Task: estimate the r2SCAN + SOC result for Ga5V6 (space group #194).
Answer: magnetic anisotropy energy density 0.16 MJ/m³ and E_MCA 0.051 meV per magnetic atom

Q: What does r2SCAN+rVV10 give for PuCu2Ra2Se5 (space group #12)?
A: The mean atomic volume is 26.9 Å³/atom.